Simulation summary

Crystal; Symmetry; Method; Result
AuGeAs; C2; optB86b-vdW; "volume of the conventional unit cell 261.4 Å³; number of formula units Z 4; volume per atom 21.78 Å³"
LaTi2BiO6; R32; PET-OMat-S (machine-learned potential); "volume of the conventional unit cell (hexagonal axes) 373.7 Å³; number of atoms in the cell 30; volume per atom 12.46 Å³"